Task: estimate the r²SCAN+rVV10 result for Al2SrGe2 in P-3m1.
Answer: cell volume 114.5 Å³ and number of atoms in the cell 5

Q: What does DFT (r2SCAN) give for La2Ir5B4 in Fmmm?
A: The cell volume V (Z = 4) is 637.1 Å³.

Q: What does DFT (PBEsol) give for RhRbS2 in R-3m?
A: The unit cell volume (hexagonal axes, 12 atoms) is 244.7 Å³.

Task: estimate the PET-OMAD-S (machine-learned potential) result for monoclinic NiP2.
Answer: unit cell volume 172.2 Å³ and number of atoms in the cell 12

Q: What does hybrid DFT (HSE06) give for InCd2SbO6 in R3?
A: The conventional cell volume (hexagonal axes) is 377.0 Å³, the number of atoms in the cell is 30 and the volume per atom is 12.57 Å³.

Q: What does PET-OMat-S (machine-learned potential) give for Cr5W2 in I4/mmm?
A: The cell volume (14 atoms) is 182.6 Å³.

Q: What does r²SCAN+U+rVV10 give for allochalcoselite (PbCu6O8Se2Cl5)?
A: The unit cell volume (88 atoms) is 1487 Å³.

Task: estimate the DFT (r2SCAN) result for Ga6As5Sb in Pmm2.
Answer: cell volume V (Z = 1) 284.4 Å³

Q: What does DFT (PBE) give for InCd2P in Cmcm?
A: The unit cell volume is 418.3 Å³ and the number of atoms in the cell is 16.

Q: What does r²SCANh give for Sn7CuSr8O24 in P-1?
A: The volume of the unit cell (40 atoms) is 516.4 Å³.

Q: What does AM05 give for KAgTiF6 in P312?
A: The unit cell volume is 161.4 Å³ and the number of atoms in the cell is 9.

Q: What does r²SCAN+D4 give for NbSiSe2Br6 in P1?
A: The unit cell volume is 620.6 Å³ and the number of formula units Z is 2.

Task: estimate the hybrid DFT (HSE06) result for In4AlGaP2Sb4 in P1.
Answer: cell volume V (12 atoms) 355.2 Å³

Q: What does r²SCAN+SOC give for Rb2HgBr3Cl in Cm?
A: The volume of the conventional unit cell is 497.5 Å³, the number of formula units Z is 2 and the volume per atom is 35.54 Å³.

Task: estimate the DFT (r2SCAN) result for VO2 in R-3.
Answer: cell volume (hexagonal axes) 461.9 Å³ and number of formula units Z 12

Task: estimate the DFT (PBE) result for PdTb2Si3 in Fmmm.
Answer: cell volume V 944.6 Å³ and number of atoms in the cell 48

Task: estimate the DFT (PBEsol) result for CaAu2Si2 in I4/mmm.
Answer: unit cell volume 185.2 Å³ and number of atoms in the cell 10

Task: estimate the DFT (PBEsol) result for ideal beta-cristobalite GeO2.
Answer: volume of the unit cell (Z = 8) 502.3 Å³

Task: estimate the hybrid DFT (HSE06) result for MgBeSi2As4 in I-4.
Answer: volume of the conventional unit cell 337.9 Å³ and number of atoms in the cell 16

Task: estimate the DFT (r2SCAN) result for Ba4TiTa3O12 in Im-3m.
Answer: cell volume 542.4 Å³ and number of atoms in the cell 40

Q: What does DFT (PBEsol) give for Sr2HfS4 in Pbam?
A: The unit cell volume (14 atoms) is 337.1 Å³ and the volume per atom is 24.08 Å³.

Task: estimate the DFT (r2SCAN) result for SnAu4Pd in P-1.
Answer: conventional cell volume 107.0 Å³, number of atoms in the cell 6 and volume per atom 17.84 Å³

Q: What does DFT (r2SCAN) give for PbCaAg2Cl6 in R3?
A: The unit-cell volume (hexagonal axes, 30 atoms) is 806.5 Å³ and the volume per atom is 26.88 Å³.

Q: What does DFT (r2SCAN) give for AlIr2O6 in P321?
A: The unit-cell volume is 266.5 Å³, the number of atoms in the cell is 27 and the volume per atom is 9.870 Å³.